{"compound": "RbBa23Sr8O32", "space_group": "P4/mmm", "method": "DFT (r2SCAN)", "remark": "the magnetic order is undecided", "maximum local magnetic moment [μ_B]": 0.12, "saturation magnetic polarisation Js [T]": 0.01, "modulus of the electron spin polarization P(EF) [%]": 34}
{"compound": "monoclinic Mo2VSe6", "space_group": "Cm, No. 8", "method": "DFT (LDA)", "density of states within about 0.4 eV of the Fermi energy [states/eV per atom]": 0.424, "largest on-site spin moment [μ_B]": 0.001}
{"compound": "Mg4Sb2O9", "space_group": "P-3c1", "method": "DFT (r2SCAN)", "dimensionless Fröhlich coupling strength for electrons": 1.52, "polaron binding energy for electrons [meV]": 124, "electron polaron effective mass [m_e]": 0.51, "Frohlich coupling strength for holes": 4.88, "stabilisation energy of the hole polaron [meV]": 423, "averaged LO-phonon energy ELO [meV]": 80}
{"compound": "tetragonal Y5AgAl4", "space_group": "P4/mmm, No. 123", "method": "DFT (r2SCAN)", "first-neighbor distance r(Y–Al) [Å]": 3.11, "first-neighbor distance r(Y–Ag) [Å]": 3.14}
{"compound": "tetragonal Ge9C", "space_group": "I-4, No. 82", "method": "LAK", "computed minimum vertical band gap [eV]": 1.027}
{"compound": "Hf0.9Zr0.1Se3", "space_group": "P21/m, No. 11", "system": "disordered solid solution", "method": "hybrid DFT (HSE06)", "computed energy gap [eV]": 0.96}
{"compound": "monoclinic KMoF4", "space_group": "P21/c, No. 14", "method": "DFT (r2SCAN)", "shear modulus of elasticity [GPa]": 17, "modulus of elasticity [GPa]": 45}
{"compound": "amorphous Ge34As30Te22Se14", "method": "r2SCAN+rVV10", "remark": "a learned potential made the glass; its conductivities tend to be high", "minimum thermal conductivity κ_min at room temperature from the Cahill model [W/mK]": 0.34, "high-T Cahill-Watson-Pohl minimum thermal conductivity [W/mK]": 0.35, "longitudinal sound velocity vl [km/s]": 2.74, "shear sound velocity [km/s]": 1.54}
{"compound": "ZrCuAl2", "space_group": "P4/mmm", "method": "SCAN+rVV10", "density of states within about 0.2 eV of the Fermi energy [states/eV per atom]": 0.377, "average Fermi velocity [10⁵ m/s]": 5.733}
{"compound": "monoclinic BaZn2(PO4)2", "space_group": "P21/c, No. 14", "system": "native O interstitial", "method": "r2SCAN with HSE06 band edges", "zero-phonon energy for electron capture at a centre of charge 0 [eV]": 3.11, "classical ΔEb for nonradiative electron capture at charge 0 [eV]": 0.01}
{"compound": "tetragonal Sr2Ca2Bi2O", "space_group": "I4/mmm, No. 139", "system": "holes in the valence band", "method": "r2SCAN + SOC", "remark": "The undoped crystal's own electrons and holes change the coefficient by 10 μV/K or more up to 10¹⁸ per cm³ at 900 K, and the second set's often at heavier doping and lower temperature too. Those values hang on the gap, and on giving electrons and holes the same relaxation time. r2SCAN usually makes a gap too narrow. HSE06 gives these bands a gap of 0.75 eV", "S at carrier concentration 1e+18 cm⁻³ and T = 600 K [μV/K]": 480, "S at carrier concentration 1e+19 cm⁻³ and T = 600 K [μV/K]": 292, "S at carrier concentration 1e+20 cm⁻³ and T = 600 K [μV/K]": 127}
{"compound": "Sr2BiS4", "space_group": "Pbam", "method": "r2SCAN+rVV10", "average Bader volume of Sr [Å3]": 18.9, "average Bader volume of Bi [Å3]": 20.8, "average Bader volume of S [Å3]": 31.3}
{"compound": "monoclinic Na3FeSe3", "space_group": "P21/c, No. 14", "method": "DFT (r2SCAN)", "first-neighbor distance r(Fe–Se) [Å]": 2.37, "first-neighbor distance r(Na–Se) [Å]": 2.88}
{"compound": "orthorhombic InGaN2", "space_group": "Pmc21, No. 26", "system": "interstitial H", "method": "r2SCAN with HSE06 band edges", "charge-state transition level (0/+1) referenced to the VBM [eV]": 1.57, "charge-state transition level (0/+1) under the CBM [eV]": 0.01}
{"compound": "monoclinic C16H12CuN4O4", "space_group": "C2/c, No. 15", "method": "r2SCAN+rVV10", "number of 3d electrons per copper atom in filled states": 9.3, "occupied Cu 3d band center relative to the valence band maximum [eV]": -2.42, "number of 2p electrons per carbon atom in filled states": 2.6, "occupied C 2p band center relative to the valence band maximum [eV]": -5.62, "number of 2p electrons per oxygen atom in filled states": 4.7, "occupied O 2p band center relative to the valence band maximum [eV]": -4.44}
{"compound": "single-layer WSSe (S side down) contacted by graphite", "method": "r2SCAN+rVV10", "unrelaxed W_sep [J/m²]": 0.329, "monolayer–substrate separation [Å]": 3.44, "contact work function [eV]": 4.31, "sheet-induced vacuum level shift [eV]": -0.511}